Simulation summary

Yb2CuB2O6 (space group C2/m) by DFT (r2SCAN) => unsigned on-site spin magnetic moment (Yb, w/ SOC) 0.32 μB, spin contribution to the total magnetic moment with SOC 0.75 μB per formula unit
MnP4O11 (space group P-1) by r2SCAN+U => energy offset ΔE to the next same-spin valence band 0.00 eV, E_VBM − E_VBM(opposite spin) 0.10 eV
Pt5Pd4Rh2 (space group C2/m) by DFT (r2SCAN) => log-log slope of magnetic moment versus volume 2.95, bulk modulus of elasticity 224 GPa
monolayer PdS2 stacked on monolayer PtSeTe by r2SCAN+rVV10 with HSE06 band edges (remark: this method failed a lab check: barrier for holes) => ΔE_v (bottom layer relative to the top layer) 1.319 eV